Computed values

## Li2CrVO4 [P2/m, No. 10]
harmonic phonons (r²SCAN+U, with PBEsol+U's Born charges) results
ratio of upper to lower edge of the lowest phonon band gap (r2SCAN+U, 1 if no gap): 1
r2SCAN+U ZPE: 71.7 meV per atom
lattice vibrational entropy at 298 K from r²SCAN+U harmonic phonons: 120.0 J/(mol K)
CV at 298 K (harmonic, r²SCAN+U): 148.8 J/(mol K)

## Li5CuO3 [Imm2]
r²SCAN+U, harmonic results
ratio of upper to lower edge of the lowest phonon band gap (r2SCAN+U, 1 if no gap): 1
r2SCAN+U ZPE: 71.0 meV per atom
lattice vibrational entropy at 298 K from r²SCAN+U harmonic phonons: 149.4 J/(mol K)
harmonic volumetric heat capacity at 298 K (r2SCAN+U): 3.61 MJ/(m³·K)

## HfV2O6 [Pbcn, No. 60], element: O
harmonic phonons (r²SCAN+U, with PBEsol+U's Born charges) results
ratio of upper to lower edge of the lowest phonon band gap (r2SCAN+U, 1 if no gap): 1
r2SCAN+U ZPE: 72.8 meV per atom
lattice vibrational entropy at 298 K from r²SCAN+U harmonic phonons: 150.3 J/(mol K)
CV at 298 K (harmonic, r²SCAN+U): 164.7 J/(mol K)
O phonon band center from r2SCAN+U: 454 1/cm
average force constant of oxygen (r²SCAN+U): 224 N/m

## Mg4VO5 [P-3m1, No. 164]
harmonic phonons (r²SCAN+U, with PBEsol+U's Born charges) results
ratio of upper to lower edge of the lowest phonon band gap (r2SCAN+U, 1 if no gap): 1
r2SCAN+U ZPE: 72.6 meV per atom
lattice vibrational entropy at 298 K from r²SCAN+U harmonic phonons: 141 J/(mol K)
CV at 298 K (harmonic, r²SCAN+U): 185 J/(mol K)

## SrAcFeTaO6 [P21]
harmonic phonons (r²SCAN+U, with PBEsol+U's Born charges) results
ratio of upper to lower edge of the lowest phonon band gap (r2SCAN+U, 1 if no gap): 1.02
r2SCAN+U ZPE: 55.4 meV per atom
lattice vibrational entropy at 298 K from r²SCAN+U harmonic phonons: 243 J/(mol K)
CV at 298 K (harmonic, r²SCAN+U): 204 J/(mol K)

## Mg3FeO4 [C2/m, No. 12], element: Mg
harmonic phonons (r²SCAN+U, with PBEsol+U's Born charges) results
ratio of upper to lower edge of the lowest phonon band gap (r2SCAN+U, 1 if no gap): 1
r2SCAN+U ZPE: 68.7 meV per atom
lattice vibrational entropy at 298 K from r²SCAN+U harmonic phonons: 124.8 J/(mol K)
CV at 298 K (harmonic, r²SCAN+U): 152.0 J/(mol K)
Mg-projected mean phonon frequency from r2SCAN+U: 345 1/cm
average force constant of magnesium (r²SCAN+U): 186 N/m

## Cd3MnO4 [I4/mmm, No. 139], element: O
r²SCAN+U, harmonic results
ratio of upper to lower edge of the lowest phonon band gap (r2SCAN+U, 1 if no gap): 1
r2SCAN+U ZPE: 43.2 meV per atom
lattice vibrational entropy at 298 K from r²SCAN+U harmonic phonons: 220.0 J/(mol K)
O phonon band center from r2SCAN+U: 323 1/cm
average force constant of oxygen (r²SCAN+U): 108 N/m
RMS displacement of O along one axis at 0 K (r2SCAN+U): 0.0615 Å

## wolframite-type manganese(II) molybdate (MnMoO4)
harmonic phonons (r²SCAN+U, with PBEsol+U's Born charges) results
ratio of upper to lower edge of the lowest phonon band gap (r2SCAN+U, 1 if no gap): 1.03
r2SCAN+U ZPE: 69.3 meV per atom
lattice vibrational entropy at 298 K from r²SCAN+U harmonic phonons: 113.4 J/(mol K)
CV at 298 K (harmonic, r²SCAN+U): 112.2 J/(mol K)
experiment: MnMoO4 (C2/m): standard entropy = 31.5 cal/(mol K) (298 K), heat capacity = 124.1 J/(mol K) (298 K)

## BaNiTeO6 [P312, No. 149]
r²SCAN+U, harmonic results
ratio of upper to lower edge of the lowest phonon band gap (r2SCAN+U, 1 if no gap): 1.07
r2SCAN+U ZPE: 72.4 meV per atom
lattice vibrational entropy at 298 K from r²SCAN+U harmonic phonons: 169.2 J/(mol K)

## Mg3MnO4 [Cmmm, No. 65]
harmonic phonons (r²SCAN+U, with PBEsol+U's Born charges) results
ratio of upper to lower edge of the lowest phonon band gap (r2SCAN+U, 1 if no gap): 1
r2SCAN+U ZPE: 67.2 meV per atom
lattice vibrational entropy at 298 K from r²SCAN+U harmonic phonons: 127.2 J/(mol K)
CV at 298 K (harmonic, r²SCAN+U): 154.4 J/(mol K)
harmonic volumetric heat capacity at 298 K (r2SCAN+U): 3.279 MJ/(m³·K)

## Sr2Pb2CuFeO6 [Pnc2]
harmonic phonons (r²SCAN+U, with PBEsol+U's Born charges) results
ratio of upper to lower edge of the lowest phonon band gap (r2SCAN+U, 1 if no gap): 1
r2SCAN+U ZPE: 45.8 meV per atom
lattice vibrational entropy at 298 K from r²SCAN+U harmonic phonons: 347 J/(mol K)
CV at 298 K (harmonic, r²SCAN+U): 258 J/(mol K)

## Magnéli phase V6O11
harmonic phonons (r²SCAN+U, with PBEsol+U's Born charges) results
ratio of upper to lower edge of the lowest phonon band gap (r2SCAN+U, 1 if no gap): 1
r2SCAN+U ZPE: 72.6 meV per atom
lattice vibrational entropy at 298 K from r²SCAN+U harmonic phonons: 265 J/(mol K)
CV at 298 K (harmonic, r²SCAN+U): 313 J/(mol K)
experiment: standard entropy = 322.38 J/(mol K) (298 K)

## BeAl2TiO6 [Pnma, No. 62]
r²SCAN+U, harmonic results
ratio of upper to lower edge of the lowest phonon band gap (r2SCAN+U, 1 if no gap): 1
r2SCAN+U ZPE: 92.7 meV per atom
lattice vibrational entropy at 298 K from r²SCAN+U harmonic phonons: 109 J/(mol K)

## tungsten(IV) oxide (WO2) [Pna21, No. 33]
r²SCAN+U, harmonic results
ratio of upper to lower edge of the lowest phonon band gap (r2SCAN+U, 1 if no gap): 1.06
r2SCAN+U ZPE: 75.6 meV per atom
lattice vibrational entropy at 298 K from r²SCAN+U harmonic phonons: 48.6 J/(mol K)
experiment: WO2 (P21/c): standard entropy = 50.54 J/(mol K) (298.15 K)

## Cs4AgNi2AuO8 [Cm, No. 8]
harmonic phonons (r²SCAN+U, with PBEsol+U's Born charges) results
ratio of upper to lower edge of the lowest phonon band gap (r2SCAN+U, 1 if no gap): 1.09
r2SCAN+U ZPE: 52.0 meV per atom
lattice vibrational entropy at 298 K from r²SCAN+U harmonic phonons: 496 J/(mol K)
CV at 298 K (harmonic, r²SCAN+U): 326 J/(mol K)

## Li2VO3 [C2/m, No. 12]
harmonic phonons (r²SCAN+U, with PBEsol+U's Born charges) results
ratio of upper to lower edge of the lowest phonon band gap (r2SCAN+U, 1 if no gap): 1
r2SCAN+U ZPE: 73.1 meV per atom
lattice vibrational entropy at 298 K from r²SCAN+U harmonic phonons: 89.4 J/(mol K)
CV at 298 K (harmonic, r²SCAN+U): 110.4 J/(mol K)